We ran GAM on CuAg$_{6}$Pd$_{5}$Sn$_{4}$ (space group Fmm2) (remark: doubtful: it includes the strain energy of another functional's geometry) and found that its ΔE$_{mix}$ vs. Pmm2 Cu$_{3}$Ag$_{3}$Sn$_{2}$ and Pmm2 Ag$_{3}$Pd$_{3}$Sn$_{2}$ is -8.898 meV/atom.